DFT results

Crystal	Space group	System	Functional	⟨ε<sub>⊥</sub>⟩ [%]
rhombohedral chromium silicon telluride	R-3	+0.8% uniaxial strain parallel to [1-100]	r2SCAN+D3(BJ)	-0.209
trigonal calcium magnesium nitride	P-3m1	-1.5% uniaxial strain parallel to [0001]	DFT (r2SCAN)	0.288
Ti2PdNi3Al2	P3m1	-1% uniaxial strain along [1-100]	DFT (r2SCAN)	0.309
SnAs4Se7	P-3m1	+2.4% uniaxial strain along [11-20]	r2SCAN+rVV10	-0.783
CdAl4P4Te	R3m	+2% uniaxial strain along [11-20]	DFT (r2SCAN)	-0.505
tetragonal CuPS<sub>3</sub>	P4<sub>2</sub>/mnm	+2.4% uniaxial strain parallel to [001]	DFT (r2SCAN)	-1.270
tetragonal calcium titanate	-	-1.5% uniaxial strain parallel to [110]	hybrid DFT (HSE06)	0.300